Formula & Symmetry & Functional & Remark & Result \\
\hline
HfU3Sb5 & P6_3/mcm, no. 193 & r2SCAN+rVV10 & - & ρ 10.7 g/cm^3 \\
a-(HfO2)0.788(Sc2O3)0.212 & - & r2SCAN+rVV10 & a learned potential made the glass & mass density 7.64 g/cm^3 \\